Computed values

* ZrFeNi3Pd (space group R3m): r²SCAN unit cell volume (hexagonal axes) 244.5 Å³, number of atoms in the cell 18